First-principles data

β-quartz GeO2 (space group P6222) | CHGNet 0.3.0 (machine-learned potential) | conventional cell volume (Z = 3): 151.4 Å³ | volume per atom: 16.82 Å³
orthorhombic BeSnO₃ (space group Cmcm) | r2SCAN | unit cell volume: 213.8 Å³ | number of atoms in the cell: 20
tetragonal Sc₃CoRuNi (space group I4/mmm) | SevenNet-l3i5 (machine-learned potential) | cell volume: 383.4 Å³ | number of atoms in the cell: 24
orthorhombic LaAgPt₂Al₂ (space group Cccm) | AM05 | cell volume (Z = 4): 440.8 Å³ | volume per atom: 18.37 Å³
Ti₂PbC MAX phase | r2SCAN+rVV10 | cell volume V: 123.3 Å³ | number of atoms in the cell: 8
triclinic K₂Y₂Si₂SeS₇ (space group P1) | HSE06 | cell volume: 356.4 Å³ | number of formula units Z: 1
orthorhombic CSiO₄ (space group Cmmm) | PBEsol | volume of the conventional unit cell (Z = 2): 89.12 Å³ | volume per atom: 7.427 Å³
tetragonal NaLaCu₂O₄ (space group I4/mmm) | r2SCAN+U | cell volume (16 atoms): 196.8 Å³ | volume per atom: 12.30 Å³
LaAlTiO5 (space group C2/c) | PBEsol | unit cell volume (Z = 4): 396.8 Å³ | volume per atom: 12.40 Å³
Ga3PAs2 (space group P3m1) | PBEsol | unit cell volume: 130.8 Å³ | number of formula units Z: 1
orthorhombic NiCuGe₂ (space group Pnnm) | PET-OMat-S (machine-learned potential) | volume of the conventional unit cell: 119.1 Å³ | number of formula units Z: 2
tetragonal Cs₂MnAuAs (space group P4/nmm) | r2SCAN+rVV10 | volume of the conventional unit cell: 371.6 Å³ | number of atoms in the cell: 10
orthorhombic SrPbMnS₄ (space group Fdd2) | r2SCAN+U | unit cell volume (224 atoms): 5864 Å³ | volume per atom: 26.18 Å³
HfZrO₄ (space group P2₁/c) | PBEsol | cell volume: 150.4 Å³ | number of atoms in the cell: 12
monoclinic BaCaSr₂Zn₂Bi₄ (space group Cm) | r2SCAN | unit-cell volume: 681.4 Å³ | number of atoms in the cell: 20 | volume per atom: 34.07 Å³
CaY2Co (space group P4/mmm) | r2SCAN | unit cell volume: 113.0 Å³ | number of atoms in the cell: 4 | volume per atom: 28.24 Å³
rhombohedral Na₂PdCl₆ (space group R-3) | r2SCAN+rVV10 | unit-cell volume (hexagonal axes, 27 atoms): 617.0 Å³ | volume per atom: 22.85 Å³
TaPd3Rh5 (space group Imm2) | PBEsol | volume of the unit cell: 255.0 Å³ | number of atoms in the cell: 18
La3PtAl3Ge2 (space group P-62m) | r2SCAN | unit cell volume: 204.8 Å³ | number of atoms in the cell: 9
ScHgInC2 (space group P-4m2) | PBE | unit cell volume: 90.92 Å³ | number of formula units Z: 1
trigonal SrCoTeO₆ (space group P312) | r2SCAN+U | unit cell volume: 119.3 Å³ | number of atoms in the cell: 9
rhombohedral In₅As₄Sb (space group R3m) | HSE06 | cell volume (hexagonal axes): 893.3 Å³ | number of atoms in the cell: 30
orthorhombic ScHfZr₅Ti (space group Amm2) | MACE-MPA-0 (machine-learned potential) | volume of the unit cell: 358.4 Å³ | number of atoms in the cell: 16
monoclinic Na₇LiS₄ (space group Pm) | MACE-MPA-0+D3(BJ) (machine-learned potential) | unit cell volume: 233.2 Å³ | number of atoms in the cell: 12